| Compound | Space group | Case | Theory | Remark | Result |
|---|---|---|---|---|---|
| S2 Se4 Zr3 | R3, No. 146 | - | HSE06+D3 | - | lowest optical phonon at the zone centre (negative if imaginary) 65.28 cm⁻¹ |
| Hg1 Nb1 Rh2 | I4/mmm, No. 139 | -2% biaxial strain in the (001) plane | SevenNet-l3i5 (machine-learned potential) | - | lowest optical phonon at the zone centre (negative if imaginary) -73.66 cm⁻¹ |
| Ag1 Cu1 Pt1 | P4/nmm, No. 129 | - | EAM (force field) | doubtful: it relaxed to a cell whose proportions differ from the given one's by over 8% | lowest optical phonon at the zone centre (negative if imaginary) 49.77 cm⁻¹ |
| As1 Au3 Te4 | I-42m, No. 121 | +2.25% biaxial strain in the (001) plane, other dimensions held | PET-OMAD-S (machine-learned potential) | - | lowest optical phonon at the zone centre (negative if imaginary) 10.32 cm⁻¹ |
| MgCdZnS3 | P1 | - | DFT-r2SCAN | - | lowest optical phonon at the zone centre (negative if imaginary) 54.77 cm⁻¹; mean electronic relative permittivity 4.815; long-wavelength refractive index (mean over directions) 2.194 |
| H2 I1 Lu1 | R-3m, No. 166 | - | rVV10 | - | lowest optical phonon at the zone centre (negative if imaginary) 36.60 cm⁻¹ |
| Cr1 Nb3 | Immm, No. 71 | - | DFT-r2SCAN | - | lowest optical phonon at the zone centre (negative if imaginary) 163.1 cm⁻¹ |
| Cd1 Na1 Te2 Tl1 | C2/m, No. 12 | - | DFT-PBEsol | - | lowest optical phonon at the zone centre (negative if imaginary) 21.78 cm⁻¹ |
| Hg1 Mn2 S2 Te1 | Imm2, No. 44 | - | MACE-MPA-0 (machine-learned potential) | not the ground state | lowest optical phonon at the zone centre (negative if imaginary) 43.55 cm⁻¹ |
| Rb2Ag2HfS4 | C222 | - | DFT-HSE06 | - | lowest optical phonon at the zone centre (negative if imaginary) 16.75 cm⁻¹ |
| Ag1 Ga1 Mg2 Se4 | I-42m, No. 121 | - | DFT-r2SCAN | - | lowest optical phonon at the zone centre (negative if imaginary) 46.95 cm⁻¹ |
| RuNiCuGa | F-43m | - | HISS | - | lowest optical phonon at the zone centre (negative if imaginary) 206.7 cm⁻¹ |
| InSiTe3 | P-31m | +2.4% biaxial strain in the (0001) plane, other dimensions held | rVV10 | - | lowest optical phonon at the zone centre (negative if imaginary) 26.86 cm⁻¹ |
| Nb1 Rh2 | Cmcm, No. 63 | - | SevenNet-0 (machine-learned potential) | - | lowest optical phonon at the zone centre (negative if imaginary) 74.18 cm⁻¹ |
| TiAs2O6Cl2 | P-3 | - | HSE06+D3(BJ) | - | lowest optical phonon at the zone centre (negative if imaginary) 74.76 cm⁻¹ |
| Hf2 Pt1 V3 | R-3m, No. 166 | - | MACE-MPA-0 (machine-learned potential) | - | lowest optical phonon at the zone centre (negative if imaginary) 77.96 cm⁻¹ |